PBEsol predicts that Sn3Ge2 (space group Imm2) has a polycrystalline transverse sound velocity of 2.148 km s⁻¹ and a Debye temperature derived from elastic moduli of 229.5 K.

PBEsol predicts that InGaBAs3 (space group Cm, no. 8) has a polycrystalline transverse sound velocity of 2.885 km s⁻¹ and a Debye temperature derived from elastic moduli of 347.0 K.

PBEsol predicts that ScTi (space group P-6m2, no. 187) (1 + 1 superlattice) has a polycrystalline transverse sound velocity of 3.507 km s⁻¹ and a Debye temperature derived from elastic moduli of 429.4 K.

PBEsol predicts that VPd2Zn (space group Fmmm) has a polycrystalline transverse sound velocity of 2.664 km s⁻¹ and a Debye temperature derived from elastic moduli of 369.9 K.

MACE-MPA-0 (machine-learned potential) predicts that Ti2Co3NiAl6 (space group I4mm) has a polycrystalline transverse sound velocity of 4.113 km s⁻¹ and a Debye temperature derived from elastic moduli of 577.4 K.

PBEsol predicts that BaCr2O5 (space group Pmmn, no. 59) has a polycrystalline transverse sound velocity of 2.761 km s⁻¹ and a Debye temperature derived from elastic moduli of 381.9 K.

PET-MAD-S 1.6 (machine-learned potential) gives AgAlTeSe (space group Pm, no. 6) a polycrystalline transverse sound velocity of 1.653 km s⁻¹ and a Debye temperature derived from elastic moduli of 182.8 K.

PBEsol predicts that Ru2Co3Ag (space group P4/mmm, no. 123) (remark: doubtful) has a polycrystalline transverse sound velocity of 3.344 km s⁻¹ and a Debye temperature derived from elastic moduli of 479.7 K.